{"compound": "orthorhombic perovskite HoTiO₃", "system": "compare: elements", "method": "RPBE", "remark": "4f moments left out", "RPBE max. site moment [μ_B]": 0.66}